With DFT-r2SCAN, we obtain for hexagonal MgRh₆SiAs₃ in P6̄m2 a modulus of rigidity (G) of 66.5 GPa, an E-modulus of 179 GPa, a lateral contraction ratio ν of 0.35, a mass density of 9.11 g cm⁻³, a bulk modulus of 198 GPa and a universal anisotropy factor AU of 0.16.